We ran HSE on Ge substituting for Al (next to 6 Ag, 7 Al and 1 Y) in YAg5Al7 (C2) (1 in 14) and found that its substitution energy is 0.33 eV.

We ran vdW-DF-cx on Ba replacing K (8-fold site) in K<sub>2</sub>As<sub>3</sub> (Fmmm) (substituted fraction x = 1/12) (remark: doubtful: it includes the strain energy of another functional's geometry) and found that its substitution energy is -0.76 eV.

We ran PET-MAD-S 1.6 (machine-learned potential) on Zn substituting for Ti (11-fold site) in Ti (P6/mmm) (1 in 36) and found that its substitution energy is -0.17 eV.

We ran GGA-PBEsol on Sr substituting for K in KTe3O6F (R-3) (1 in 4) and found that its substitution energy is -0.76 eV.

We ran PET-OMat-S (machine-learned potential) on Sb substituting for Ta in Ta4N5 (I4/m) (1 in 16) and found that its substitution energy is 5.95 eV.

When Hf replacing Ti (site 1 of 2) in Ti<sub>2</sub>VMoC<sub>4</sub> (R3m) (substituted fraction x = 1/8) is calculated with HSE (remark: doubtful: the cells may differ in a second way, such as a distortion that only some of them made, so their differences needn't come from the stated change), the substitution energy is 0.19 eV.

We ran vdW-DF2 on Cd replacing Hg (4-fold site) in mercury(II) sulfide (HgS) (Pmn2<sub>1</sub>) (substituted fraction x = 1/12) (remark: doubtful: it includes the strain energy of another functional's geometry) and found that its substitution energy is -1.31 eV.

When As replacing Se in ordered SnSe<sub>0.25</sub>Te<sub>0.75</sub> (Cmmm) (substituted fraction x = 1/4) is calculated with BEEF-vdW (remark: doubtful), the substitution energy is 1.06 eV.

We ran r2SCAN+SOC on In replacing Mg in Mg<sub>2</sub>Ga<sub>5</sub> (I4/mmm) (substituted fraction x = 1/12) (remark: doubtful: it includes the strain energy of another functional's geometry) and found that its substitution energy is 1.01 eV.

When Pb substituting for Bi (site 3 of 3) in BiTeO4 (P1) (1 in 8) is calculated with r2SCAN+rVV10, the substitution energy is 1.37 eV.

We ran HSE on Se replacing S (next to 2 Nb and 1 W) in a sheet of NbWS<sub>2</sub>Te<sub>2</sub> (substituted fraction x = 1/12) (remark: doubtful: the cells may differ in a second way, such as a distortion that only some of them made, so their differences needn't come from the stated change) and found that its substitution energy is 0.20 eV.

When Pd replacing Au in La<sub>2</sub>AuIn<sub>8</sub> (P4/mmm) (substituted fraction x = 1/4) is calculated with r²SCAN, the substitution energy is -0.84 eV.

When Mo substituting for Ti in TiNb2Al2 (P4/mbm) (1 in 6) is calculated with GGA-PBEsol, the substitution energy is 0.31 eV.

When Fe replacing Ni in Sc<sub>3</sub>Ru<sub>2</sub>Ni (P4/mmm) (substituted fraction x = 1/4) is calculated with HSE (remark: doubtful: it includes the strain energy of another functional's geometry), the substitution energy is 0.96 eV.

When Ni replacing Li in Li<sub>2</sub>Ba<sub>2</sub>ZrS<sub>5</sub> (C2/m) (substituted fraction x = 1/6) is calculated with SevenNet-l3i5 (machine-learned potential), the substitution energy is 1.71 eV.

We ran vdW-DF-C09 on As replacing Se (next to 1 Nb and 2 Ti) in a sheet of Nb<sub>2</sub>TiSe<sub>6</sub> (substituted fraction x = 1/18) (remark: doubtful: it includes the strain energy of another functional's geometry) and found that its substitution energy is 1.35 eV.

When Ir replacing Nb in barium metaniobate (BaNb<sub>2</sub>O<sub>6</sub>) (Pbam) (substituted fraction x = 1/8) is calculated with PET-OMat-S (machine-learned potential), the substitution energy is 7.69 eV.

When Fe substituting for V in Zr2VCN2 (P3m1) (1 in 4) is calculated with r²SCAN (remark: doubtful: it includes the strain energy of another functional's geometry), the substitution energy is 1.94 eV.

We ran rVV10 on I substituting for Te (site 1 of 6) in In3SbTe6 (P21/m) (1 in 24) and found that its substitution energy is -0.31 eV.

We ran r²SCAN on Ga replacing Zn in zinc dioxide (ZnO<sub>2</sub>) (Pa-3) (substituted fraction x = 1/16) (remark: doubtful: a missing or small moment may come from starting with too little spin, or none) and found that its substitution energy is 1.22 eV.

When Si replacing Al (site 2 of 2) in ordered Ga<sub>0.75</sub>Al<sub>0.25</sub>As (R3m) (substituted fraction x = 1/6) is calculated with HSE (remark: doubtful: it includes the strain energy of another functional's geometry), the substitution energy is 2.26 eV.

We ran r²SCAN on Te replacing P in BaIr<sub>8</sub>P<sub>4</sub> (P-1) (substituted fraction x = 1/8) and found that its substitution energy is 2.54 eV.

We ran MS-PBEl on Sn replacing Si (site 2 of 4) in RuSi<sub>4</sub>P<sub>4</sub> (P1) (substituted fraction x = 1/16) (remark: doubtful: it includes the strain energy of another functional's geometry) and found that its substitution energy is 0.91 eV.

When S replacing P (site 1 of 3) in ordered InP<sub>0.375</sub>As<sub>0.25</sub>Sb<sub>0.375</sub> (Cm) (substituted fraction x = 1/9) is calculated with GGA-PBEsol (remark: doubtful), the substitution energy is -0.31 eV.

We ran HSE on Hg replacing In in CuAu-type copper indium disulfide (substituted fraction x = 1/8) (remark: doubtful: it includes the strain energy of another functional's geometry) and found that its substitution energy is 2.04 eV.

We ran AM05 on Cr substituting for Al (4-fold site) in rhombohedral Al4C3 (R-3m) (1 in 36) (remark: doubtful: it includes the strain energy of another functional's geometry) and found that its substitution energy is 2.40 eV.

When Br replacing Se (site 4 of 4) in MgCd<sub>2</sub>SSe<sub>2</sub> (Cm) (substituted fraction x = 1/12) is calculated with HSE (remark: doubtful: it includes the strain energy of another functional's geometry), the substitution energy is 1.25 eV.

When Ga substituting for Ge (site 2 of 3) in Ca5Ge3O11 (P-1) (1 in 6) is calculated with GGA-PBEsol, the substitution energy is 2.40 eV.

When Ni replacing Ge in post-perovskite magnesium metagermanate (Cmcm) (substituted fraction x = 1/6) is calculated with r2SCAN+rVV10, the substitution energy is 2.82 eV.

When Si replacing As in LiFeAs<sub>2</sub>O<sub>7</sub> (C2) (substituted fraction x = 1/6) is calculated with mBEEF (remark: doubtful: it includes the strain energy of another functional's geometry), the substitution energy is -3.09 eV.

When Au replacing Mg (14-fold site) in Ba<sub>4</sub>Mg<sub>3</sub>Ag (P4/mmm) (substituted fraction x = 1/12) is calculated with HSE, the substitution energy is -0.97 eV.

We ran HSE on Pb replacing Ge in calcium metagermanate perovskite (Pnma) (substituted fraction x = 1/8) and found that its substitution energy is 3.82 eV.